Computed values

Compound, Symmetry, Method, Result
TlScTe2, "R3m, rhombohedral", DFT-LDA, "volume of the conventional unit cell (hexagonal axes, Z = 3) 354.1 Å³"
CoSn(BO3)2, "R-3, rhombohedral", r2SCAN+U, unit cell volume (hexagonal axes) 289.5 Å³; number of atoms in the cell 30
WP2, Cmc21, SevenNet-l3i5 (machine-learned potential), volume of the unit cell 179.1 Å³; number of atoms in the cell 12
SrTiBr6, R-3m, r2SCAN meta-GGA, unit cell volume (hexagonal axes) 987.2 Å³; number of atoms in the cell 24; volume per atom 41.14 Å³
LaIr2B2, "Fddd, orthorhombic", r2SCAN+rVV10, volume of the conventional unit cell (Z = 8) 608.4 Å³
AgHg2InSe4, "I-42m, tetragonal", r2SCAN+rVV10, unit cell volume 452.6 Å³; number of atoms in the cell 16
SrAgIn, "Imm2, orthorhombic", HSE12s, cell volume (Z = 4) 339.8 Å³
CsCl-type PdAl, -, MS1, unit-cell volume 28.23 Å³; number of atoms in the cell 2
Hg2Pt2Ga, "P4/mbm, tetragonal", r2SCAN meta-GGA, volume of the unit cell (Z = 2) 186.0 Å³; volume per atom 18.60 Å³
Zr3C2S, "P6_3/mmc, hexagonal", r2SCAN meta-GGA, conventional cell volume 176.8 Å³; number of atoms in the cell 12
V6PdHg, "Pm-3, cubic", r2SCAN meta-GGA, unit cell volume (Z = 1) 117.0 Å³
VPt, "P4/nmm, tetragonal", OFR2, unit-cell volume (4 atoms) 57.10 Å³